Sr5PdAu2 (space group I4/mcm) by r²SCAN => unscreened plasma energy of free electrons 2.29 eV, least unscreened plasma energy over polarisations 2.15 eV, plasmonic quality −ε1/ε2 at 633 nm 0.96, sunlight absorbed by an opaque piece 38 %, daylight through a 10 nm film 49 %
Sr2PtZn2 (space group C2/m) by r²SCAN => unscreened plasma energy of free electrons 3.34 eV, least unscreened plasma energy over polarisations 2.80 eV, lowest plasmon 9.93 eV, plasmonic quality −ε1/ε2 at 633 nm 0.62, sunlight absorbed by an opaque piece 38 %, daylight through a 10 nm film 43 %
YIrCuGe2 (space group I-4m2) by r²SCAN => unscreened plasma energy of free electrons 4.49 eV, least unscreened plasma energy over polarisations 3.87 eV, lowest plasmon 16.10 eV, sunlight absorbed by an opaque piece 44 %, daylight through a 10 nm film 37 %, width of hyperbolic range 0.00 eV
La2Ru3 (space group Fdd2) by r²SCAN => unscreened plasma energy of free electrons 1.61 eV, least unscreened plasma energy over polarisations 1.13 eV, lowest plasmon 9.82 eV, sunlight absorbed by an opaque piece 40 %, daylight through a 10 nm film 15 %, width of hyperbolic range 0.00 eV
Pd3Si (space group I-4) by r²SCAN => unscreened plasma energy of free electrons 3.71 eV, least unscreened plasma energy over polarisations 3.58 eV, plasmonic quality −ε1/ε2 at 633 nm 0.33, sunlight absorbed by an opaque piece 39 %, daylight through a 10 nm film 29 %, width of hyperbolic range 0.00 eV
Y2Rh5SnB2 (space group P4/mbm) by r²SCAN => unscreened plasma energy of free electrons 3.29 eV, least unscreened plasma energy over polarisations 1.42 eV, lowest plasmon 12.86 eV, sunlight absorbed by an opaque piece 48 %, daylight through a 10 nm film 25 %, width of hyperbolic range 0.00 eV
Nb2GaN (space group P6_3/mmc) by r²SCAN => unscreened plasma energy of free electrons 3.12 eV, least unscreened plasma energy over polarisations 2.76 eV, lowest plasmon 17.00 eV, sunlight absorbed by an opaque piece 45 %, daylight through a 10 nm film 14 %, width of hyperbolic range 0.00 eV
LaNi2Ga2 (space group P4/nmm) by r²SCAN => unscreened plasma energy of free electrons 4.13 eV, least unscreened plasma energy over polarisations 2.73 eV, lowest plasmon 13.39 eV, plasmonic quality −ε1/ε2 at 633 nm 0.44, sunlight absorbed by an opaque piece 37 %, daylight through a 10 nm film 31 %